First-principles data

formula, symmetry, functional, result
Ag7 Al3, C2/m, r2SCAN, conventional cell volume 330.6 Å³; number of formula units Z 2
Al2 W1 Zn1, Pmm2, vdW-DF-cx, volume of the unit cell (4 atoms) 60.60 Å³; volume per atom 15.15 Å³